Simulation summary

compound	space group	method	plasma frequency ω<sub>p</sub> [eV]	root mean square (RMS) electron velocity on the Fermi surface [×10⁵ m/s]	product of resistivity and mean free path [×10⁻¹⁶ Ω m²]	min. plasma freq. [eV]	largest principal value of ω<sub>p</sub> [eV]	best-axis ρλ [×10⁻¹⁶ Ω m²]
In<sub>3</sub>Ni<sub>3</sub>Mg<sub>2</sub>	P6<sub>3</sub>/mcm	r2SCAN	3.82	5.58	20.5	3.81	3.86	18.1
Au<sub>3</sub>Pt<sub>3</sub>Zr<sub>2</sub>	R32	r2SCAN	3.31	4.16	21.8	3.03	3.44	20.0
WVAs<sub>4</sub>	Cm	r2SCAN	2.45	3.79	32.7	1.88	3.15	21.6
Ga4Al2Bi	C2/m, No. 12	r2SCAN	8.29	11.9	8.95	7.21	9.61	6.82
Sr2YPd3Sb4	P-4m2	r2SCAN+rVV10	3.29	4.63	26.2	1.19	3.94	19.4
GaNi<sub>3</sub>Ta<sub>2</sub>	P6<sub>3</sub>/mmc	r2SCAN	3.11	2.18	13.0	2.99	3.35	12.2
Ni<sub>2</sub>La<sub>5</sub>Ge	I4/mcm	r2SCAN	2.37	2.98	27.5	1.66	2.66	22.9
Zr<sub>6</sub>Sb<sub>2</sub>P	P-62m	r2SCAN	2.36	2.27	23.2	2.26	2.55	19.0